Simulation summary

When hexagonal YPt₂Sn (P6₃/mmc, #194) is calculated with DFT (r2SCAN), the unit cell volume is 161.3 Å³ and the number of formula units Z is 2. When tetragonal CaAl₂Sb (P4/mmm, #123) is calculated with optPBE-vdW, the unit cell volume is 93.63 Å³, the number of formula units Z is 1 and the volume per atom is 23.41 Å³. We ran DFT (r2SCAN) on La4SbP2Te (P2/m) and found that its unit cell volume (8 atoms) is 248.8 Å³ and its volume per atom is 31.11 Å³. We ran r²SCAN+rVV10 on trigonal Bi₂Sn₂Te₅ (P3̄m1, #164) and found that its unit cell volume (9 atoms) is 301.9 Å³. We ran DFT (r2SCAN) on orthorhombic TiNbPd (Pnma, #62) and found that its unit cell volume (12 atoms) is 199.6 Å³ and its volume per atom is 16.63 Å³. When rhombohedral Cd₂SnGeO₆ (R3, #146) is calculated with DFT-PBEsol, the unit cell volume (hexagonal axes) is 340.6 Å³ and the number of formula units Z is 3. When tetragonal Li₂BaTe₂ (I4/mmm, #139) is calculated with DFT (r2SCAN), the unit cell volume is 287.3 Å³, the number of formula units Z is 2 and the volume per atom is 28.73 Å³. We ran PET-OMat-S (machine-learned potential) on orthorhombic LiNaNb₂Se₆ (Amm2, #38) and found that its unit cell volume (20 atoms) is 711.0 Å³. We ran DFT (r2SCAN) on Mg3HgAs16 (C2) and found that its unit cell volume is 954.0 Å³, its number of formula units Z is 2 and its volume per atom is 23.85 Å³. When trigonal Cs₂PtC₂ (P3̄m1, #164) is calculated with DFT (r2SCAN), the unit cell volume is 146.2 Å³ and the number of formula units Z is 1. We ran DFT (r2SCAN) on cubic Sc₁₂Fe₆Zn (Im3̄, #204) and found that its unit cell volume is 739.1 Å³ and its number of atoms in the cell is 38. When orthorhombic VGeO₄ (Cmmm, #65) is calculated with SevenNet-l3i5 (machine-learned potential), the unit cell volume (12 atoms) is 120.6 Å³ and the volume per atom is 10.05 Å³. When MgAg2In (Fm-3m) is calculated with DFT (r2SCAN), the unit cell volume is 299.6 Å³, the number of formula units Z is 4 and the volume per atom is 18.72 Å³. We ran DFT (r2SCAN) on tetragonal ScAu₅Si (P4/mmm, #123) and found that its unit cell volume is 126.4 Å³, its number of formula units Z is 1 and its volume per atom is 18.06 Å³. When hexagonal Zr₃PtPdNiAl₃ (P6̄, #174) is calculated with DFT-PBEsol, the unit cell volume is 151.1 Å³ and the number of atoms in the cell is 9. When tetragonal Rh₂VSn (I4/mmm, #139) is calculated with OFR2, the unit cell volume (Z = 2) is 119.2 Å³ and the volume per atom is 14.90 Å³. We ran PET-OMat-S (machine-learned potential) on Sc2MnFeO6 (R3) and found that its unit cell volume (hexagonal axes) is 337.5 Å³, its number of formula units Z is 3 and its volume per atom is 11.25 Å³. We ran DFT (r2SCAN) on tetragonal Li₂FePd₃ (P4/mmm, #123) and found that its unit cell volume is 80.10 Å³ and its number of formula units Z is 1. We ran DFT (r2SCAN) on monoclinic YTa₃N₆ (P2₁/m, #11) and found that its unit cell volume is 227.8 Å³ and its number of atoms in the cell is 20. We ran hybrid DFT (HSE06) on tetragonal Y₃NiAg₂ (P4/mmm, #123) and found that its unit cell volume is 135.3 Å³ and its number of formula units Z is 1. We ran hybrid DFT (HSE06) on triclinic (NH₄)₂Rb₃Al₄TaF₂₂ (P1, #1) and found that its unit cell volume (40 atoms) is 501.6 Å³. When orthorhombic NbMo₂Rh (Ama2, #40) is calculated with PET-OMAD-S (machine-learned potential), the unit cell volume (Z = 4) is 248.1 Å³. When cubic Ir₇Sn (Fm3̄m, #225) is calculated with PET-MAD-S 1.6 (machine-learned potential), the unit cell volume (32 atoms) is 471.5 Å³ and the volume per atom is 14.73 Å³. When FeB-type hafnium monosilicide (Pnma, #62) is calculated with DFT-PBEsol, the unit cell volume (8 atoms) is 134.2 Å³ and the volume per atom is 16.78 Å³. We ran DFT-PBEsol on monoclinic Ca₂NiN₂ (C2/m, #12) and found that its unit cell volume (Z = 4) is 293.6 Å³. We ran r²SCANh on monoclinic Zn₈Ta₇O₂₄(PO₄) (Pm, #6) and found that its unit cell volume (Z = 1) is 577.7 Å³. We ran rigid-ion Morse (force field) on Sn3SiO8 (P2/m) and found that its unit cell volume (12 atoms) is 132.3 Å³. When tetragonal BaRuO₄ (I4₁/a, #88) is calculated with DFT-PBEsol (remark: not the ground state), the unit cell volume (Z = 4) is 394.4 Å³ and the volume per atom is 16.43 Å³. When BaPt2Ni (R-3m) is calculated with DFT (r2SCAN), the unit cell volume (hexagonal axes) is 276.7 Å³ and the number of formula units Z is 3. We ran DFT (r2SCAN) on monoclinic LuAlTa₂O₈ (P2/m, #10) and found that its unit cell volume (12 atoms) is 138.4 Å³. We ran MS1 on monoclinic NaAlSnTe₂Se₂ (C2, #5) and found that its unit cell volume is 476.6 Å³, its number of formula units Z is 2 and its volume per atom is 34.04 Å³. We ran r²SCANh on orthorhombic copper metagermanate and found that its unit cell volume is 120.7 Å³ and its number of formula units Z is 2.